SnGe (F-43m)
functional: DFT-PBEsol
unit cell volume: 228.0 Å³
number of atoms in the cell: 8
volume per atom: 28.50 Å³

tetragonal CsO2 (I4/mmm)
functional: DFT-PBEsol
volume of the conventional unit cell: 133.3 Å³
number of atoms in the cell: 6
volume per atom: 22.22 Å³

Bi2O8SbTa (Immm)
functional: MACE-MPA-0 (machine-learned potential)
unit cell volume: 352.2 Å³
number of formula units Z: 2

CaGaIr (Pnma)
functional: DFT (r2SCAN)
conventional cell volume: 230.2 Å³
number of atoms in the cell: 12
volume per atom: 19.18 Å³

HfO6Sr2Zr (P4mm)
functional: r2SCAN+rVV10
unit-cell volume (10 atoms): 140.3 Å³

AlIn3S6 (R3)
functional: DFT (r2SCAN)
volume of the unit cell (hexagonal axes): 627.6 Å³
number of atoms in the cell: 30

AlGaNi2 (Fm-3m)
functional: DFT-PBE
volume of the unit cell: 195.8 Å³
number of atoms in the cell: 16
volume per atom: 12.24 Å³

C6H4ClNO (P2_1)
functional: r2SCAN+D3(BJ)
unit cell volume: 299.4 Å³
number of atoms in the cell: 26

CGaMo2 MAX phase
functional: DFT-PBE
cell volume (8 atoms): 107.4 Å³

N2PSTi4 (P-6m2)
functional: DFT (r2SCAN)
unit cell volume: 97.01 Å³
number of atoms in the cell: 8

TaTi2CoSi4 (Pmmm)
functional: DFT-PBE
volume of the conventional unit cell: 113.7 Å³
number of atoms in the cell: 8

rock-salt lead telluride
functional: DFT (r2SCAN)
unit cell volume: 277.5 Å³
number of formula units Z: 4
volume per atom: 34.68 Å³

AlGa2MgSr (I-4m2)
functional: DFT-PBEsol
unit-cell volume (10 atoms): 217.5 Å³

CSi9 (R3m)
functional: DFT (LDA)
cell volume (hexagonal axes, Z = 3): 535.6 Å³
volume per atom: 17.85 Å³

Hg4SiSe6 (Cc)
functional: r2SCAN+rVV10
unit cell volume: 1157 Å³
number of formula units Z: 4
volume per atom: 26.29 Å³

CrNbTaTiW4 (Cm)
functional: DFT (r2SCAN)
cell volume: 253.6 Å³
number of formula units Z: 2